* ordered Ba0.5Ca0.5 [#129]: r²SCAN volume of the conventional unit cell (4 atoms) 214.5 Å³
* Ni2CoTa [#59]: SevenNet-l3i5 (machine-learned potential) unit cell volume (Z = 2) 97.50 Å³
* PbO2 [P42/mnm]: PW91 cell volume 97.24 Å³, number of formula units Z 2, volume per atom 16.21 Å³
* MnK2CsS4 [#121]: GGA-PBEsol cell volume 499.5 Å³, number of atoms in the cell 16, volume per atom 31.22 Å³
* RbIBr2 [R-3m]: r2SCAN+rVV10 unit cell volume (hexagonal axes) 433.9 Å³, number of atoms in the cell 12
* ordered Sn0.5Ge0.5S2 [#82]: sX-LDA (remark: doubtful: it relaxed to a cell whose proportions differ from the given one's by over 8%) unit cell volume (12 atoms) 294.0 Å³, volume per atom 24.50 Å³
* Ga3RuSr [#107]: LAK unit cell volume 211.8 Å³, number of atoms in the cell 10
* GaPO3S [P1]: r²SCAN volume of the unit cell (6 atoms) 100.7 Å³
* InSc2Y3N6 [#8]: SevenNet-0 (machine-learned potential) unit cell volume 322.6 Å³, number of atoms in the cell 24
* W3ZrSi5 [Cm]: GGA-PBEsol volume of the conventional unit cell (Z = 2) 266.6 Å³
* AcHfTaO6 [P312]: r²SCAN unit cell volume (Z = 1) 134.8 Å³
* BiAuOTe [#67]: HSE06 unit cell volume 346.7 Å³, number of atoms in the cell 16